Computed values

| formula | symmetry | method | result |
|---|---|---|---|
| Cu<sub>2</sub>Co<sub>3</sub>Ni<sub>3</sub> | No. 166 | EAM (force field) | unit cell volume (hexagonal axes, Z = 3) 274.3 Å³ |
| Sr<sub>2</sub>ZnF<sub>6</sub> | No. 68 | DFT-r2SCAN | cell volume (36 atoms) 536.4 Å³ |
| Cd<sub>5</sub>HgS<sub>3</sub>Te<sub>3</sub> | No. 156 | MS2 | unit cell volume (12 atoms) 358.4 Å³; volume per atom 29.87 Å³ |
| Cu<sub>2</sub>GeSe<sub>3</sub> (copper germanium selenide) | No. 36 | DFT-r2SCAN | unit cell volume (24 atoms) 517.6 Å³ |
| Ho<sub>4</sub>RuBr<sub>5</sub> | No. 134 | r2SCAN+rVV10 | cell volume 2254 Å³; number of formula units Z 8 |
| WV<sub>2</sub>C<sub>2</sub> | No. 166 | r2SCAN+SOC | cell volume (hexagonal axes) 160.8 Å³; number of formula units Z 3; volume per atom 10.72 Å³ |
| Mo<sub>2</sub>WO<sub>9</sub> | No. 164 | DFT-r2SCAN | unit cell volume (12 atoms) 163.6 Å³ |
| Y3ReC3 | Cmcm | r2SCAN+rVV10 | volume of the conventional unit cell (Z = 4) 465.9 Å³; volume per atom 16.64 Å³ |
| Zr<sub>5</sub>Au<sub>4</sub>Co | No. 123 | SevenNet-l3i5 (machine-learned potential) | unit cell volume (Z = 1) 193.9 Å³ |
| Al<sub>5</sub>N<sub>4</sub>Sb | No. 119 | DFT-r2SCAN | cell volume 270.4 Å³; number of atoms in the cell 20 |
| Bi2Sb4Se6Te3 | C2/m | r2SCAN+D3(BJ) | unit cell volume 884.6 Å³; number of formula units Z 2 |
| AgCuCdSnTe4 | I-4 | MACE-MPA-0 (machine-learned potential) | unit-cell volume 528.8 Å³; number of formula units Z 2 |
| Ca<sub>3</sub>UO<sub>6</sub> (tricalcium uranate) | No. 14 | DFT-r2SCAN | volume of the unit cell (Z = 2) 282.4 Å³ |
| Sc<sub>5</sub>RuAg<sub>4</sub> | No. 123 | DFT-PBEsol | cell volume (10 atoms) 185.7 Å³ |
| infinite-layer CaCuO<sub>2</sub> | - | DFT-PBEsol | unit cell volume (4 atoms) 46.10 Å³; volume per atom 11.53 Å³ |
| Sr<sub>2</sub>SnSe<sub>2</sub>S<sub>2</sub> | No. 40 | r2SCAN+rVV10 | volume of the unit cell 788.2 Å³; number of atoms in the cell 28 |